Formula & Symmetry & Method & Unit cell volume [Å³] & Number of formula units Z \\
\hline
CaC$_2$ & I4/mmm & DFT (PBEsol) & 92.84 & 2 \\